| formula | space group | lab value | theory | result |
|---|---|---|---|---|
| BaMnP2S8 | P-3 | - | r2SCAN | shear modulus of elasticity 28.2 GPa; elastic modulus 66.9 GPa; Poisson ratio 0.19; crystallographic density Dx 3.27 g/cc; bulk modulus 34.8 GPa; universal anisotropic index 0.49 |
| CaRuCuGe2 | I-4m2 | - | r2SCAN | shear modulus of elasticity 46.8 GPa; elastic modulus 121 GPa; Poisson ratio 0.29; crystallographic density Dx 6.62 g/cc; bulk modulus 98.3 GPa; universal anisotropic index 0.30 |
| HfNb2 | Fd-3m | - | r2SCAN | shear modulus of elasticity 26.2 GPa; elastic modulus 74.3 GPa; Poisson ratio 0.42; crystallographic density Dx 10.2 g/cc; bulk modulus 151 GPa; universal anisotropic index 0.00 |
| La2Au4ZnSn | P-3m1 | - | r2SCAN | shear modulus of elasticity 19.2 GPa; elastic modulus 53.5 GPa; Poisson ratio 0.40; crystallographic density Dx 11.2 g/cc; bulk modulus 86.2 GPa; universal anisotropic index 0.26 |
| orthorhombic SrTcO3 | - | - | r2SCAN | shear modulus of elasticity 80.0 GPa; elastic modulus 210 GPa; Poisson ratio 0.31; crystallographic density Dx 6.27 g/cc; bulk modulus 187 GPa; universal anisotropic index 0.10 |
| Pd5GaSe | P4/mmm | - | r2SCAN | shear modulus of elasticity 40.8 GPa; elastic modulus 112 GPa; Poisson ratio 0.37; crystallographic density Dx 10.2 g/cc; bulk modulus 147 GPa; universal anisotropic index 0.77 |
| MnTi4(PO4)6 | R-3 | density 3.083 g/cm³ (single crystal, calculated from X-ray cell, X-ray diffraction) | r2SCAN+U | shear modulus of elasticity 57.3 GPa; elastic modulus 148 GPa; Poisson ratio 0.29; crystallographic density Dx 3.04 g/cc; bulk modulus 112 GPa; universal anisotropic index 0.29 |
| YScO2 | R-3m | - | r2SCAN | shear modulus of elasticity 57 GPa; elastic modulus 148 GPa |
| K3Sm(PO4)2 | P2_1/m | - | r2SCAN | shear modulus of elasticity 30.1 GPa; elastic modulus 77.2 GPa; Poisson ratio 0.28; crystallographic density Dx 3.84 g/cc; bulk modulus 57.7 GPa; universal anisotropic index 0.67 |
| LaNi2SbN | Cmcm | - | r2SCAN | shear modulus of elasticity 54.3 GPa; elastic modulus 143 GPa; Poisson ratio 0.31; crystallographic density Dx 7.99 g/cc; bulk modulus 126 GPa; universal anisotropic index 0.26 |
| Ag2GeS3 | P2_1/c | - | r2SCAN | shear modulus of elasticity 10 GPa; elastic modulus 26 GPa |
| Zn7Ga2 | P-31m | - | r2SCAN | shear modulus of elasticity 11.7 GPa; elastic modulus 33.4 GPa; Poisson ratio 0.43; crystallographic density Dx 7.31 g/cc; bulk modulus 76.5 GPa; universal anisotropic index 40 |
| Sc2Co3Si5 | C2/c | - | r2SCAN | shear modulus of elasticity 90.2 GPa; elastic modulus 228 GPa; Poisson ratio 0.26; crystallographic density Dx 4.99 g/cc; bulk modulus 160 GPa; universal anisotropic index 0.18 |
| Mg14VZn | P-6m2 | - | r2SCAN | shear modulus of elasticity 28.1 GPa; elastic modulus 69.3 GPa; Poisson ratio 0.24; crystallographic density Dx 2.22 g/cc; bulk modulus 43.8 GPa; universal anisotropic index 0.10 |
| Sr3Al2NbO9 | P-3m1 | - | r2SCAN | shear modulus of elasticity 107 GPa; elastic modulus 268 GPa; Poisson ratio 0.25; crystallographic density Dx 5.31 g/cc; bulk modulus 178 GPa; universal anisotropic index 0.09 |
| Zr2CO | R-3m | - | r2SCAN | shear modulus of elasticity 121 GPa; elastic modulus 304 GPa |
| Ca5AgGa2 | I4/mcm | - | r2SCAN | shear modulus of elasticity 10.2 GPa; elastic modulus 27.6 GPa; Poisson ratio 0.35; crystallographic density Dx 3.16 g/cc; bulk modulus 30.6 GPa; universal anisotropic index 6.9 |
| Y3ScMg | C2/m | - | r2SCAN | shear modulus of elasticity 25.5 GPa; elastic modulus 63.8 GPa; Poisson ratio 0.25; crystallographic density Dx 3.74 g/cc; bulk modulus 42.8 GPa; universal anisotropic index 0.16 |
| AgAsO3 | R-3 | - | r2SCAN | shear modulus of elasticity 31.9 GPa; elastic modulus 88.3 GPa; Poisson ratio 0.39; crystallographic density Dx 6.43 g/cc; bulk modulus 124 GPa; universal anisotropic index 10 |
| Ca2PdAu6 | P-3m1 | - | r2SCAN | shear modulus of elasticity 17.9 GPa; elastic modulus 50.8 GPa; Poisson ratio 0.42; crystallographic density Dx 12.4 g/cc; bulk modulus 102 GPa; universal anisotropic index 2.8 |
| ordered SrCa2Sn0.5Ge0.5S4 | Cm | - | r2SCAN+rVV10 | shear modulus of elasticity 30 GPa; elastic modulus 76 GPa |
| ZrSiSb | P4/nmm | - | r2SCAN | shear modulus of elasticity 88.1 GPa; elastic modulus 209 GPa; Poisson ratio 0.19; crystallographic density Dx 6.55 g/cc; bulk modulus 112 GPa; universal anisotropic index 0.15 |
| U4Re7Si6 | Im-3m | - | r2SCAN | shear modulus of elasticity 120 GPa; elastic modulus 303 GPa |
| Na3AlAs2 | Ibam | - | r2SCAN+rVV10 | shear modulus of elasticity 15 GPa; elastic modulus 38 GPa |
| Ba8Pd3Ag | R-3m | - | r2SCAN+rVV10 | shear modulus of elasticity 6.1 GPa; elastic modulus 16.0 GPa; Poisson ratio 0.30; crystallographic density Dx 4.66 g/cc; bulk modulus 12.6 GPa; universal anisotropic index 0.61 |
| Ba2NbSbO6 | R3 | - | r2SCAN | shear modulus of elasticity 29 GPa; elastic modulus 74 GPa |
| SrPd8Cu4 | I4/mmm | - | r2SCAN | shear modulus of elasticity 50.0 GPa; elastic modulus 134 GPa; Poisson ratio 0.34; crystallographic density Dx 9.99 g/cc; bulk modulus 142 GPa; universal anisotropic index 0.16 |
| Fe2ScO2(BO3) | Pbam | - | r2SCAN+U | shear modulus of elasticity 63.8 GPa; elastic modulus 169 GPa; Poisson ratio 0.33; crystallographic density Dx 4.34 g/cc; bulk modulus 159 GPa; universal anisotropic index 0.88 |
| Y3Pt4In2 | C2/m | - | r2SCAN | shear modulus of elasticity 33.5 GPa; elastic modulus 91.1 GPa; Poisson ratio 0.36; crystallographic density Dx 10.9 g/cc; bulk modulus 102 GPa; universal anisotropic index 0.72 |
| Y3CBi | Cmmm | - | r2SCAN+rVV10 | shear modulus of elasticity 48 GPa; elastic modulus 118 GPa |
| La3Pd2Au4 | C2/m | - | r2SCAN | shear modulus of elasticity 13.3 GPa; elastic modulus 37.7 GPa; Poisson ratio 0.42; crystallographic density Dx 11 g/cc; bulk modulus 68.8 GPa; universal anisotropic index 3.8 |
| K2S2 | P-62m | density 1.97 g/cm³ | r2SCAN+rVV10 | shear modulus of elasticity 11.0 GPa; elastic modulus 28.2 GPa; Poisson ratio 0.29; crystallographic density Dx 1.98 g/cc; bulk modulus 22.0 GPa; universal anisotropic index 0.22 |